DFT results

Formula & Space group & System & Theory & Remark & Result \\
\hline
Ni2Pt8Cu & #12 & - & r2SCAN + SOC & - & spin-only magnetisation 0.28 T \\
ZnTi5N6 & #12 & - & r²SCAN & - & worst-axis ρ0λ 17.2 ×10⁻¹⁶ Ω m² \\
Ti3VRu2 & P4/mmm & - & r²SCAN & - & Ti 3d PDOS per atom integrated over occupied states 2.8; occupied Ti 3d band center relative to the Fermi level -2.26 eV; V 3d PDOS per atom integrated over occupied states 3.9; occupied V 3d band center relative to the Fermi level -1.69 eV; Ru 4d PDOS per atom integrated over occupied states 7.4; occupied Ru 4d band center relative to the Fermi level -2.95 eV \\
BaCa2Rh & Cmcm & - & r²SCAN & - & ε′(633 nm) -2.1; imaginary permittivity ε″ at 633 nm 14 \\
ordered Ba2PCl0.5Br0.5 & #10 & - & PET-OMAD-S+D3(BJ) (machine-learned potential) & - & lowest zone-centre optic mode frequency (negative when imaginary) 48.05 cm⁻¹ \\
interface between CuAl2 and CdS(10-10) & - & - & r²SCAN & - & interfacial energy 0.29 J/m² \\
Pb7Ga16CrTe16Se16 & C2 & - & HSEsol & the magnetic order is undecided & magnetic moment per atom 0.07 Bohr magnetons per atom \\
Sc6TeO12 & R-3 & at 300 K & r²SCAN & - & median mean free path Λ of thermal energy carriers 57 nm; thermal-conductivity-weighted median phonon group velocity 4.4 km/s; κ-weighted median phonon relaxation time 11 ps \\